cubic CdSe in F-43m, No. 216, conduction electrons
functional: HSE06 with spin–orbit coupling
absolute Seebeck coefficient S(T = 600 K) at doping level N = 1e+18 cm⁻³: -307 μV K⁻¹
absolute Seebeck coefficient S(T = 600 K) at doping level N = 1e+19 cm⁻³: -134 μV K⁻¹

Sb<sub>4</sub>Se<sub>3</sub> in R-3m, No. 166, conduction electrons
functional: r²SCAN with spin–orbit coupling
remark: The undoped crystal's own electrons and holes change the coefficient by 10 μV/K or more up to 10¹⁹ per cm³ at 300 K, up to 10²⁰ at 600 K and up to 10²⁰ at 900 K, and the second set's often at heavier doping and lower temperature too. Those values, of which some even have their sign reversed, hang on the gap, and on giving electrons and holes the same relaxation time. r2SCAN usually makes a gap too narrow. HSE06 gives these bands a gap of 0.04 eV
absolute Seebeck coefficient S(T = 600 K) at doping level N = 1e+18 cm⁻³: 16 μV K⁻¹
absolute Seebeck coefficient S(T = 600 K) at doping level N = 1e+19 cm⁻³: -23 μV K⁻¹
absolute Seebeck coefficient S(T = 600 K) at doping level N = 1e+20 cm⁻³: -165 μV K⁻¹
absolute Seebeck coefficient S(T = 600 K) at doping level N = 1e+21 cm⁻³: -61 μV K⁻¹

Ca<sub>2</sub>B<sub>2</sub>O<sub>5</sub> in P2<sub>1</sub>/c, No. 14, conduction electrons
functional: r²SCAN with spin–orbit coupling
absolute Seebeck coefficient S(T = 600 K) at doping level N = 1e+18 cm⁻³: -503 μV K⁻¹
absolute Seebeck coefficient S(T = 600 K) at doping level N = 1e+19 cm⁻³: -308 μV K⁻¹
absolute Seebeck coefficient S(T = 600 K) at doping level N = 1e+20 cm⁻³: -132 μV K⁻¹

MgTe in R3m, holes
functional: r²SCAN with spin–orbit coupling
absolute Seebeck coefficient S(T = 600 K) at doping level N = 1e+18 cm⁻³: 644 μV K⁻¹
absolute Seebeck coefficient S(T = 600 K) at doping level N = 1e+19 cm⁻³: 446 μV K⁻¹
absolute Seebeck coefficient S(T = 600 K) at doping level N = 1e+20 cm⁻³: 252 μV K⁻¹
absolute Seebeck coefficient S(T = 600 K) at doping level N = 1e+21 cm⁻³: 88 μV K⁻¹

Rb<sub>6</sub>OBr<sub>4</sub> in R-3c, No. 167, holes
functional: r²SCAN with spin–orbit coupling
remark: The holes are so heavy that they may hop rather than move in bands, which the calculation assumes
absolute Seebeck coefficient S(T = 600 K) at doping level N = 1e+18 cm⁻³: 815 μV K⁻¹
absolute Seebeck coefficient S(T = 600 K) at doping level N = 1e+19 cm⁻³: 617 μV K⁻¹
absolute Seebeck coefficient S(T = 600 K) at doping level N = 1e+20 cm⁻³: 418 μV K⁻¹
absolute Seebeck coefficient S(T = 600 K) at doping level N = 1e+21 cm⁻³: 215 μV K⁻¹

antiperovskite Sc3InC in Pm-3m, electrons
functional: HSE06 with spin–orbit coupling
absolute Seebeck coefficient S(T = 600 K) at doping level N = 1e+18 cm⁻³: -28 μV K⁻¹
absolute Seebeck coefficient S(T = 600 K) at doping level N = 1e+19 cm⁻³: -30 μV K⁻¹
absolute Seebeck coefficient S(T = 600 K) at doping level N = 1e+20 cm⁻³: -46 μV K⁻¹
absolute Seebeck coefficient S(T = 600 K) at doping level N = 1e+21 cm⁻³: -59 μV K⁻¹

CaCuTeF in P4/nmm, No. 129, holes
functional: r²SCAN with spin–orbit coupling
absolute Seebeck coefficient S(T = 600 K) at doping level N = 1e+18 cm⁻³: 618 μV K⁻¹
absolute Seebeck coefficient S(T = 600 K) at doping level N = 1e+19 cm⁻³: 421 μV K⁻¹
absolute Seebeck coefficient S(T = 600 K) at doping level N = 1e+20 cm⁻³: 237 μV K⁻¹
absolute Seebeck coefficient S(T = 600 K) at doping level N = 1e+21 cm⁻³: 106 μV K⁻¹

OI-HfO<sub>2</sub>, holes
functional: r²SCAN with spin–orbit coupling
absolute Seebeck coefficient S(T = 600 K) at doping level N = 1e+18 cm⁻³: 812 μV K⁻¹
absolute Seebeck coefficient S(T = 600 K) at doping level N = 1e+19 cm⁻³: 614 μV K⁻¹
absolute Seebeck coefficient S(T = 600 K) at doping level N = 1e+20 cm⁻³: 417 μV K⁻¹
absolute Seebeck coefficient S(T = 600 K) at doping level N = 1e+21 cm⁻³: 227 μV K⁻¹

calcium palladium germanide (Ca<sub>2</sub>Pd<sub>2</sub>Ge) in Fdd2, No. 43, conduction electrons
functional: HSE06 with spin–orbit coupling
absolute Seebeck coefficient S(T = 600 K) at doping level N = 1e+18 cm⁻³: -15 μV K⁻¹
absolute Seebeck coefficient S(T = 600 K) at doping level N = 1e+19 cm⁻³: -16 μV K⁻¹
absolute Seebeck coefficient S(T = 600 K) at doping level N = 1e+20 cm⁻³: -26 μV K⁻¹
absolute Seebeck coefficient S(T = 600 K) at doping level N = 1e+21 cm⁻³: -64 μV K⁻¹

lithium niobium oxide (Li<sub>5</sub>NbO<sub>5</sub>) in C2/c, No. 15, holes
functional: r²SCAN with spin–orbit coupling
absolute Seebeck coefficient S(T = 600 K) at doping level N = 1e+18 cm⁻³: 829 μV K⁻¹
absolute Seebeck coefficient S(T = 600 K) at doping level N = 1e+19 cm⁻³: 630 μV K⁻¹
absolute Seebeck coefficient S(T = 600 K) at doping level N = 1e+20 cm⁻³: 432 μV K⁻¹
absolute Seebeck coefficient S(T = 600 K) at doping level N = 1e+21 cm⁻³: 234 μV K⁻¹

hexagonal CaAl<sub>2</sub>O<sub>4</sub>, holes
functional: r²SCAN with spin–orbit coupling
absolute Seebeck coefficient S(T = 600 K) at doping level N = 1e+18 cm⁻³: 735 μV K⁻¹
absolute Seebeck coefficient S(T = 600 K) at doping level N = 1e+19 cm⁻³: 537 μV K⁻¹
absolute Seebeck coefficient S(T = 600 K) at doping level N = 1e+20 cm⁻³: 339 μV K⁻¹
absolute Seebeck coefficient S(T = 600 K) at doping level N = 1e+21 cm⁻³: 149 μV K⁻¹

potassium yttrium sulfide (KYS<sub>2</sub>) in R-3m, No. 166, holes
functional: HSE06 with spin–orbit coupling
absolute Seebeck coefficient S(T = 600 K) at doping level N = 1e+18 cm⁻³: 640 μV K⁻¹
absolute Seebeck coefficient S(T = 600 K) at doping level N = 1e+19 cm⁻³: 442 μV K⁻¹
absolute Seebeck coefficient S(T = 600 K) at doping level N = 1e+20 cm⁻³: 255 μV K⁻¹
absolute Seebeck coefficient S(T = 600 K) at doping level N = 1e+21 cm⁻³: 104 μV K⁻¹

C<sub>10</sub>H<sub>14</sub>CuIS<sub>2</sub> in C2/m, No. 12, holes
functional: r²SCAN with spin–orbit coupling
remark: The holes are so heavy that they may hop rather than move in bands, which the calculation assumes
absolute Seebeck coefficient S(T = 600 K) at doping level N = 1e+18 cm⁻³: 731 μV K⁻¹
absolute Seebeck coefficient S(T = 600 K) at doping level N = 1e+19 cm⁻³: 532 μV K⁻¹
absolute Seebeck coefficient S(T = 600 K) at doping level N = 1e+20 cm⁻³: 333 μV K⁻¹
absolute Seebeck coefficient S(T = 600 K) at doping level N = 1e+21 cm⁻³: 125 μV K⁻¹

CaZnSbF in P4/nmm, No. 129, conduction electrons
functional: r²SCAN with spin–orbit coupling
remark: The undoped crystal's own electrons and holes change the coefficient by 10 μV/K or more up to 10¹⁸ per cm³ at 600 K and up to 10¹⁹ at 900 K, and the second set's often at heavier doping and lower temperature too. Those values hang on the gap, and on giving electrons and holes the same relaxation time. r2SCAN usually makes a gap too narrow. HSE06 gives these bands a gap of 0.76 eV
absolute Seebeck coefficient S(T = 600 K) at doping level N = 1e+18 cm⁻³: -242 μV K⁻¹
absolute Seebeck coefficient S(T = 600 K) at doping level N = 1e+19 cm⁻³: -255 μV K⁻¹
absolute Seebeck coefficient S(T = 600 K) at doping level N = 1e+20 cm⁻³: -83 μV K⁻¹

BeSnAsP in Cc, holes
functional: r²SCAN with spin–orbit coupling
remark: The undoped crystal's own electrons and holes change the coefficient by 10 μV/K or more up to 10¹⁸ per cm³ at 900 K, and the second set's often at heavier doping and lower temperature too. Those values hang on the gap, and on giving electrons and holes the same relaxation time. r2SCAN usually makes a gap too narrow. HSE06 gives these bands a gap of 1.34 eV
absolute Seebeck coefficient S(T = 600 K) at doping level N = 1e+18 cm⁻³: 522 μV K⁻¹
absolute Seebeck coefficient S(T = 600 K) at doping level N = 1e+19 cm⁻³: 330 μV K⁻¹
absolute Seebeck coefficient S(T = 600 K) at doping level N = 1e+20 cm⁻³: 172 μV K⁻¹
absolute Seebeck coefficient S(T = 600 K) at doping level N = 1e+21 cm⁻³: 70 μV K⁻¹

LaSiO<sub>3</sub>F in P-62c, No. 190, holes
functional: r²SCAN with spin–orbit coupling
absolute Seebeck coefficient S(T = 600 K) at doping level N = 1e+18 cm⁻³: 769 μV K⁻¹
absolute Seebeck coefficient S(T = 600 K) at doping level N = 1e+19 cm⁻³: 570 μV K⁻¹
absolute Seebeck coefficient S(T = 600 K) at doping level N = 1e+20 cm⁻³: 372 μV K⁻¹
absolute Seebeck coefficient S(T = 600 K) at doping level N = 1e+21 cm⁻³: 178 μV K⁻¹

niobium iron phosphide (NbFeP) in Pnma, No. 62, holes
functional: r²SCAN with spin–orbit coupling
remark: The undoped crystal's own electrons and holes change the coefficient by 10 μV/K or more up to 10²¹ per cm³ at 300 K, up to 10²¹ at 600 K and up to 10²¹ at 900 K, and the second set's often at heavier doping and lower temperature too. Those values, of which some even have their sign reversed, hang on the overlap, and on giving electrons and holes the same relaxation time. r2SCAN can close a real gap
absolute Seebeck coefficient S(T = 600 K) at doping level N = 1e+18 cm⁻³: -3 μV K⁻¹
absolute Seebeck coefficient S(T = 600 K) at doping level N = 1e+19 cm⁻³: -3 μV K⁻¹
absolute Seebeck coefficient S(T = 600 K) at doping level N = 1e+20 cm⁻³: -3 μV K⁻¹
absolute Seebeck coefficient S(T = 600 K) at doping level N = 1e+21 cm⁻³: 0 μV K⁻¹

Sr<sub>6</sub>YSc(BO<sub>3</sub>)<sub>6</sub> in R-3, No. 148, holes
functional: r²SCAN with spin–orbit coupling
remark: The holes are so heavy that they may hop rather than move in bands, which the calculation assumes
absolute Seebeck coefficient S(T = 600 K) at doping level N = 1e+18 cm⁻³: 814 μV K⁻¹
absolute Seebeck coefficient S(T = 600 K) at doping level N = 1e+19 cm⁻³: 616 μV K⁻¹
absolute Seebeck coefficient S(T = 600 K) at doping level N = 1e+20 cm⁻³: 417 μV K⁻¹
absolute Seebeck coefficient S(T = 600 K) at doping level N = 1e+21 cm⁻³: 216 μV K⁻¹

strontium tin sulfide (SrSnS<sub>2</sub>) in Cm, No. 8, holes
functional: r²SCAN with spin–orbit coupling
remark: The undoped crystal's own electrons and holes change the coefficient by 10 μV/K or more up to 10¹⁸ per cm³ at 900 K, and the second set's often at heavier doping and lower temperature too. Those values hang on the gap, and on giving electrons and holes the same relaxation time. r2SCAN usually makes a gap too narrow. HSE06 gives these bands a gap of 0.82 eV
absolute Seebeck coefficient S(T = 600 K) at doping level N = 1e+18 cm⁻³: 445 μV K⁻¹
absolute Seebeck coefficient S(T = 600 K) at doping level N = 1e+19 cm⁻³: 254 μV K⁻¹
absolute Seebeck coefficient S(T = 600 K) at doping level N = 1e+20 cm⁻³: 110 μV K⁻¹

HgAsP in R3m, No. 160, conduction electrons
functional: HSE06 with spin–orbit coupling
absolute Seebeck coefficient S(T = 600 K) at doping level N = 1e+18 cm⁻³: -523 μV K⁻¹
absolute Seebeck coefficient S(T = 600 K) at doping level N = 1e+19 cm⁻³: -336 μV K⁻¹
absolute Seebeck coefficient S(T = 600 K) at doping level N = 1e+20 cm⁻³: -181 μV K⁻¹
absolute Seebeck coefficient S(T = 600 K) at doping level N = 1e+21 cm⁻³: -66 μV K⁻¹

Ca<sub>2</sub>Sb<sub>2</sub>O<sub>2</sub>Se<sub>3</sub> in C2/m, No. 12, holes
functional: HSE06 with spin–orbit coupling
absolute Seebeck coefficient S(T = 600 K) at doping level N = 1e+18 cm⁻³: 459 μV K⁻¹
absolute Seebeck coefficient S(T = 600 K) at doping level N = 1e+19 cm⁻³: 272 μV K⁻¹
absolute Seebeck coefficient S(T = 600 K) at doping level N = 1e+20 cm⁻³: 115 μV K⁻¹

BaAl2Si2O8 in P-3, holes
functional: r²SCAN with spin–orbit coupling
remark: The holes are so heavy that they may hop rather than move in bands, which the calculation assumes
absolute Seebeck coefficient S(T = 600 K) at doping level N = 1e+18 cm⁻³: 869 μV K⁻¹
absolute Seebeck coefficient S(T = 600 K) at doping level N = 1e+19 cm⁻³: 671 μV K⁻¹
absolute Seebeck coefficient S(T = 600 K) at doping level N = 1e+20 cm⁻³: 473 μV K⁻¹
absolute Seebeck coefficient S(T = 600 K) at doping level N = 1e+21 cm⁻³: 275 μV K⁻¹

Y<sub>2</sub>(CN<sub>2</sub>)<sub>3</sub> in C2/m, No. 12, conduction electrons
functional: r²SCAN with spin–orbit coupling
absolute Seebeck coefficient S(T = 600 K) at doping level N = 1e+18 cm⁻³: -653 μV K⁻¹
absolute Seebeck coefficient S(T = 600 K) at doping level N = 1e+19 cm⁻³: -455 μV K⁻¹
absolute Seebeck coefficient S(T = 600 K) at doping level N = 1e+20 cm⁻³: -256 μV K⁻¹
absolute Seebeck coefficient S(T = 600 K) at doping level N = 1e+21 cm⁻³: -70 μV K⁻¹

indium bromide (InBr<sub>3</sub>) in C2/m, No. 12, holes
functional: HSE06 with spin–orbit coupling
absolute Seebeck coefficient S(T = 600 K) at doping level N = 1e+18 cm⁻³: 801 μV K⁻¹
absolute Seebeck coefficient S(T = 600 K) at doping level N = 1e+19 cm⁻³: 603 μV K⁻¹
absolute Seebeck coefficient S(T = 600 K) at doping level N = 1e+20 cm⁻³: 404 μV K⁻¹
absolute Seebeck coefficient S(T = 600 K) at doping level N = 1e+21 cm⁻³: 207 μV K⁻¹

copper indium sulfide (CuInS<sub>2</sub>) in R3m, No. 160, holes
functional: r²SCAN with spin–orbit coupling
remark: The undoped crystal's own electrons and holes change the coefficient by 10 μV/K or more up to 10²⁰ per cm³ at 300 K, up to 10²⁰ at 600 K and up to 10²¹ at 900 K, and the second set's often at heavier doping and lower temperature too. Those values, of which some even have their sign reversed, hang on the overlap, and on giving electrons and holes the same relaxation time. r2SCAN can close a real gap. HSE06 gives these bands a gap of 0.02 eV
absolute Seebeck coefficient S(T = 600 K) at doping level N = 1e+18 cm⁻³: -17 μV K⁻¹
absolute Seebeck coefficient S(T = 600 K) at doping level N = 1e+19 cm⁻³: -14 μV K⁻¹
absolute Seebeck coefficient S(T = 600 K) at doping level N = 1e+20 cm⁻³: 18 μV K⁻¹
absolute Seebeck coefficient S(T = 600 K) at doping level N = 1e+21 cm⁻³: 90 μV K⁻¹

Rb3ZnH5 in I4/mcm, holes
functional: r²SCAN with spin–orbit coupling
absolute Seebeck coefficient S(T = 600 K) at doping level N = 1e+18 cm⁻³: 607 μV K⁻¹
absolute Seebeck coefficient S(T = 600 K) at doping level N = 1e+19 cm⁻³: 410 μV K⁻¹
absolute Seebeck coefficient S(T = 600 K) at doping level N = 1e+20 cm⁻³: 220 μV K⁻¹
absolute Seebeck coefficient S(T = 600 K) at doping level N = 1e+21 cm⁻³: 74 μV K⁻¹

La<sub>3</sub>CuSiS<sub>7</sub> in P6<sub>3</sub>, No. 173, holes
functional: r²SCAN with spin–orbit coupling
absolute Seebeck coefficient S(T = 600 K) at doping level N = 1e+18 cm⁻³: 737 μV K⁻¹
absolute Seebeck coefficient S(T = 600 K) at doping level N = 1e+19 cm⁻³: 538 μV K⁻¹
absolute Seebeck coefficient S(T = 600 K) at doping level N = 1e+20 cm⁻³: 341 μV K⁻¹
absolute Seebeck coefficient S(T = 600 K) at doping level N = 1e+21 cm⁻³: 151 μV K⁻¹

MoSeS in P-3m1, No. 164, holes
functional: r²SCAN with spin–orbit coupling
remark: The undoped crystal's own electrons and holes change the coefficient by 10 μV/K or more up to 10¹⁹ per cm³ at 900 K, and the second set's often at heavier doping and lower temperature too. Those values hang on the gap, and on giving electrons and holes the same relaxation time. r2SCAN usually makes a gap too narrow. HSE06 gives these bands a gap of 1.26 eV
absolute Seebeck coefficient S(T = 600 K) at doping level N = 1e+18 cm⁻³: 573 μV K⁻¹
absolute Seebeck coefficient S(T = 600 K) at doping level N = 1e+19 cm⁻³: 379 μV K⁻¹
absolute Seebeck coefficient S(T = 600 K) at doping level N = 1e+20 cm⁻³: 187 μV K⁻¹
absolute Seebeck coefficient S(T = 600 K) at doping level N = 1e+21 cm⁻³: 39 μV K⁻¹

Mg4V2O9 in P-3c1, electrons
functional: HSE06 with spin–orbit coupling
remark: The electrons are so heavy that they may hop rather than move in bands, which the calculation assumes
absolute Seebeck coefficient S(T = 600 K) at doping level N = 1e+18 cm⁻³: -831 μV K⁻¹
absolute Seebeck coefficient S(T = 600 K) at doping level N = 1e+19 cm⁻³: -633 μV K⁻¹
absolute Seebeck coefficient S(T = 600 K) at doping level N = 1e+20 cm⁻³: -435 μV K⁻¹
absolute Seebeck coefficient S(T = 600 K) at doping level N = 1e+21 cm⁻³: -237 μV K⁻¹

LaYCu<sub>2</sub>O<sub>2</sub>S<sub>2</sub> in P4mm, No. 99, conduction electrons
functional: HSE06 with spin–orbit coupling
absolute Seebeck coefficient S(T = 600 K) at doping level N = 1e+18 cm⁻³: -480 μV K⁻¹

calcium indium arsenide (CaIn<sub>2</sub>As<sub>2</sub>) in R-3m, No. 166, holes
functional: r²SCAN with spin–orbit coupling
remark: The undoped crystal's own electrons and holes change the coefficient by 10 μV/K or more up to 10¹⁸ per cm³ at 600 K and up to 10¹⁹ at 900 K, and the second set's often at heavier doping and lower temperature too. Those values hang on the gap, and on giving electrons and holes the same relaxation time. r2SCAN usually makes a gap too narrow. HSE06 gives these bands a gap of 0.44 eV
absolute Seebeck coefficient S(T = 600 K) at doping level N = 1e+18 cm⁻³: 312 μV K⁻¹
absolute Seebeck coefficient S(T = 600 K) at doping level N = 1e+19 cm⁻³: 217 μV K⁻¹
absolute Seebeck coefficient S(T = 600 K) at doping level N = 1e+20 cm⁻³: 78 μV K⁻¹

hexagonal Ga<sub>2</sub>S<sub>3</sub>, holes
functional: r²SCAN with spin–orbit coupling
absolute Seebeck coefficient S(T = 600 K) at doping level N = 1e+18 cm⁻³: 703 μV K⁻¹
absolute Seebeck coefficient S(T = 600 K) at doping level N = 1e+19 cm⁻³: 505 μV K⁻¹
absolute Seebeck coefficient S(T = 600 K) at doping level N = 1e+20 cm⁻³: 308 μV K⁻¹
absolute Seebeck coefficient S(T = 600 K) at doping level N = 1e+21 cm⁻³: 118 μV K⁻¹